First-principles data

With HSE, we obtain for the (Mg(Ti)–Ga(Ti)) defect complex in rutile titania (remark: sensitive to the host's soft mode; the host may rearrange around Ga_Ti–Mg_Ti(+2)) a metastable (+1/+2) CTL above the VBM of 0.40 eV and a metastable (+1/+2) CTL below the CBM of 2.99 eV.
Calculations on the (Vac(La)–Ge(La)) defect complex in A-type lanthanum(III) oxide with HSE (remark: the host may rearrange around Ge_La–v_La(-4); Ge_La–v_La(-4) may not be converged; Ge_La–v_La can rearrange into a lower defect) yield a metastable (-4/-3) CTL above the VBM of 2.97 eV and a metastable (-4/-3) CTL below the CBM of 2.33 eV.
With PBE0, we obtain for Ge on In's site next to N on O's site in bixbyite In2O3 in Ia-3 a metastable (+2/+3) CTL above the VBM of 1.96 eV, a metastable (+1/+2) CTL above the VBM of 1.98 eV and a metastable (0/+1) CTL above the VBM of 1.95 eV.
Calculations on C on As's site next to C on As's site in CuAu-I ordered InGaAs2 in P-4m2 (an ordered alloy) with r²SCAN (remark: the host may rearrange around C_As–C_As(0)) yield a metastable (0/+1) CTL above the VBM of 0.20 eV.
With r²SCAN, we obtain for the (Vac(Ga)–Al(Zn)) defect complex in IGZO in P2/m, #10 (ordered alloy phase) (remark: the host may rearrange around Al_Zn–v_Ga(+1); Al_Zn–v_Ga can rearrange into a lower defect) a metastable (0/+1) CTL above the VBM of 0.32 eV.
With HSE, we obtain for C on N's site next to Ca on Al's site in wurtzite AlN in P63mc a metastable (+2/+3) CTL above the VBM of 1.06 eV, a metastable (+2/+3) CTL below the CBM of 4.54 eV, a metastable (+1/+2) CTL above the VBM of 1.19 eV, a metastable (+1/+2) CTL below the CBM of 4.41 eV, a metastable (0/+1) CTL above the VBM of 0.49 eV and a metastable (0/+1) CTL below the CBM of 5.11 eV.
With HSE, we obtain for the (F(i)–As(Si)) defect complex in diamond cubic silicon in Fd-3m, #227 a metastable (+1/+2) CTL above the VBM of 0.71 eV and a metastable (+1/+2) CTL below the CBM of 0.43 eV.
With r²SCAN, we obtain for the (Vac(O)–Al(Si)) defect complex in alpha-quartz silicon dioxide in P3_221, #154 a metastable (0/+1) CTL above the VBM of 3.22 eV and a metastable (-1/0) CTL above the VBM of 2.83 eV.
With HSE, we obtain for the (N(O)–Li(Ga)) defect complex in monoclinic gallia (remark: Li_Ga–N_O(+5) has rearranged away from the named sites; the host may rearrange around Li_Ga–N_O(+5); Li_Ga–N_O(+5) may not be converged) a metastable (+4/+5) CTL above the VBM of 1.01 eV and a metastable (+4/+5) CTL below the CBM of 3.18 eV.
Calculations on the (H(i)–Vac(O)) defect complex in cassiterite (stannic oxide) with r²SCAN (remark: the atom fills the vacancy) yield a metastable (+1/+2) CTL above the VBM of 0.59 eV.
With HSE, we obtain for the (Vac(O)–Ga(Al)) defect complex in theta-aluminium oxide a metastable (0/+1) CTL above the VBM of 2.50 eV and a metastable (0/+1) CTL below the CBM of 4.07 eV.
With r²SCAN, we obtain for the (H(i)–O(N)) defect complex in wurtzite gallium(III) nitride a metastable (+1/+2) CTL above the VBM of 2.28 eV and a metastable (0/+1) CTL above the VBM of 0.68 eV.
With HSE, we obtain for Sr(Zr) in monoclinic zirconium oxide (remark: the host may rearrange around Sr_Zr(0)) a metastable (0/+1) CTL above the VBM of 0.17 eV, a metastable (0/+1) CTL below the CBM of 5.03 eV, a metastable (-1/0) CTL above the VBM of 1.52 eV and a metastable (-1/0) CTL below the CBM of 3.69 eV.
With HSE, we obtain for F(O) in sinoite (disilicon dinitride oxide) a metastable (0/+1) CTL above the VBM of 4.51 eV, a metastable (0/+1) CTL below the CBM of 2.10 eV, a metastable (-1/0) CTL above the VBM of 3.26 eV and a metastable (-1/0) CTL below the CBM of 3.35 eV.
Calculations on the (N(Ge)–Al(Ge)) defect complex in diamond-cubic germanium with HSE yield a metastable (-1/0) CTL above the VBM of 0.56 eV, a metastable (-1/0) CTL below the CBM of 0.19 eV, a metastable (-2/-1) CTL above the VBM of 0.51 eV and a metastable (-2/-1) CTL below the CBM of 0.24 eV.
Calculations on Ge(Y) in cubic yttrium(III) oxide in Ia-3, #206 with PBE0 yield a metastable (0/+1) CTL above the VBM of 4.63 eV and a metastable (-1/0) CTL above the VBM of 3.44 eV.
With HSE, we obtain for the (Vac(Sb)–Vac(Ga)) defect complex in zinc-blende gallium antimonide a metastable (-1/0) CTL above the VBM of 0.63 eV, a metastable (-1/0) CTL below the CBM of 0.13 eV, a metastable (-2/-1) CTL above the VBM of 0.28 eV and a metastable (-2/-1) CTL below the CBM of 0.47 eV.
With HSE, we obtain for the (Ti(Hf)–N(O)) defect complex in monoclinic hafnium dioxide (remark: the host may rearrange around N_O–Ti_Hf(+5)) a metastable (+4/+5) CTL above the VBM of 0.95 eV and a metastable (+4/+5) CTL below the CBM of 4.74 eV.
With HSE, we obtain for a vacancy of Al next to a vacancy of As in zinc-blende AlAs in F-43m a metastable (-1/0) CTL above the VBM of 1.34 eV, a metastable (-1/0) CTL below the CBM of 0.75 eV, a metastable (-2/-1) CTL above the VBM of 1.05 eV and a metastable (-2/-1) CTL below the CBM of 1.04 eV.
With HSE, we obtain for the (S(P)–N(P)) defect complex in 3C-gallium(III) phosphide (remark: the host may rearrange around N_P–S_P(-1)) a metastable (-1/0) CTL above the VBM of 1.82 eV and a metastable (-1/0) CTL below the CBM of 0.42 eV.
With r²SCAN, we obtain for the (H(i)–Sn(Ga)) defect complex in ZB gallium(III) arsenide a metastable (+1/+2) CTL above the VBM of 0.54 eV and a metastable (0/+1) CTL above the VBM of -0.08 eV.
With HSE, we obtain for the (H(i)–Cl(Se)) defect complex in zinc-blende ZnSe a metastable (0/+1) CTL above the VBM of 0.21 eV and a metastable (0/+1) CTL below the CBM of 2.21 eV.